AlWO4 [C2/m, monoclinic]; the Bethe-Salpeter equation for an X-ray absorption spectrum (on r2SCAN's bands) (remark: at one of O's 3 sites); cross-section at the first peak of the O K edge by the Bethe-Salpeter equation 1.40 Mb